1. orthorhombic La<sub>4</sub>Bi<sub>2</sub>S<sub>9</sub> (Pnma), nitrogen replacing sulfur, site 4c at 0.44 0.25 0.21: DFT-HSE06 (+/−) CTL above the VBM 0.72 eV, (+/−) CTL below the CBM 0.98 eV
2. MgCd4S5 (R3m), Al on Mg's site, in the growth that favours it most: r2SCAN+rVV10 with HSE06 band edges formation energy for E<sub>F</sub> in the middle of the band gap -0.53 eV